DFT results

cubic perovskite FeLaO3 | revTPSS (remark: doubtful) | cell volume V 56.64 Å³ | number of atoms in the cell 5
Hf2Pd3Au4 (C2/m) | GAM | cell volume V 319.2 Å³ | number of atoms in the cell 18
C2NbV (I41/amd, no. 141) | GGA-PBEsol | cell volume V (16 atoms) 159.6 Å³
CoNi3 (I4/mmm, no. 139) | EAM (force field) | cell volume V (Z = 2) 87.69 Å³
TbHSe (P-6m2) | r²SCAN | cell volume V (3 atoms) 50.28 Å³
Mn5Ti4V3 (Amm2, no. 38) | r²SCAN | cell volume V 340.1 Å³ | number of formula units Z 2
Cs3F6Sc (Fm-3m, no. 225) | MS0 | cell volume V 908.6 Å³ | number of atoms in the cell 40 | volume per atom 22.71 Å³
RbCl2 (I4/mmm) | LDA | cell volume V (12 atoms) 366.5 Å³ | volume per atom 30.54 Å³
Ga6La (Cmcm, no. 63) | r²SCAN | cell volume V 570.9 Å³ | number of atoms in the cell 28 | volume per atom 20.39 Å³
C5HfSi4 (R3m, no. 160) | GGA-PBEsol | cell volume V (hexagonal axes) 341.2 Å³ | number of formula units Z 3 | volume per atom 11.37 Å³
Fe5Ni3 (Cmmm, no. 65) | r²SCAN (remark: doubtful: it relaxed to a cell whose proportions differ from the given one's by over 8%) | cell volume V (16 atoms) 182.7 Å³
Co3IrSi4 (R3, no. 146) | GFN1-xTB (tight binding) | cell volume V (hexagonal axes, 24 atoms) 296.7 Å³
O6ReTi2 (P21/c, no. 14) | r2SCAN+U | cell volume V 193.0 Å³ | number of formula units Z 2 | volume per atom 10.72 Å³
In3La (Pm-3m, no. 221) | GGA-PBEsol | cell volume V 104.2 Å³ | number of formula units Z 1
AgMgZn (Imma, no. 74) | r²SCAN | cell volume V 208.6 Å³ | number of atoms in the cell 12
As3In4P (Cm, no. 8) | PBE+D3(BJ) | cell volume V 444.8 Å³ | number of formula units Z 2
CdS3SeZn3 (Pmm2, no. 25) | r²SCAN | cell volume V 173.6 Å³ | number of formula units Z 1
rhombohedral Al4C3 (R-3m, no. 166) | PBEsol0 | cell volume V (hexagonal axes, Z = 3) 237.1 Å³
LaCoSi2 (Cmcm) | r²SCAN | cell volume V 287.2 Å³ | number of atoms in the cell 16
C2Mg (P42/mnm, no. 136) | r²SCAN | cell volume V 76.11 Å³ | number of formula units Z 2
KAt (P63/mmc) | PET-MAD-S 1.6 (machine-learned potential) | cell volume V 247.9 Å³ | number of formula units Z 2
β-GaSe (P63/mmc) | optB86b-vdW | cell volume V (8 atoms) 200.1 Å³ | volume per atom 25.01 Å³
CdS4Zn3 (P3m1, no. 156) | GGA-PBE | cell volume V 172.1 Å³ | number of formula units Z 1
Pb2HfTiO6 (P4/mmm) | r²SCAN | cell volume V (10 atoms) 131.4 Å³
AlCa2LiMg2N4 (C2/m, no. 12) | r²SCAN | cell volume V 487.6 Å³ | number of atoms in the cell 40
TiCrP (P-62m) | HSE06 | cell volume V 111.6 Å³ | number of atoms in the cell 9
hexagonal Li3Sb (P63/mmc) | r2SCAN+D4 | cell volume V 148.2 Å³ | number of formula units Z 2
BaSrBiTaO6 (P21) | r²SCAN | cell volume V (Z = 2) 307.6 Å³ | volume per atom 15.38 Å³
PrZn5 (P6/mmm) | r²SCAN | cell volume V 104.6 Å³ | number of atoms in the cell 6
Cu4F12Sr (Im-3, no. 204) | r²SCAN | cell volume V (Z = 2) 446.4 Å³ | volume per atom 13.13 Å³
Cu3Ga8Ir (Pm-3m, no. 221) | r²SCAN | cell volume V (12 atoms) 193.7 Å³
GePb (Pmma, no. 51) | GGA-PBEsol (remark: doubtful: it relaxed to a cell whose proportions differ from the given one's by over 8%) | cell volume V (Z = 2) 125.6 Å³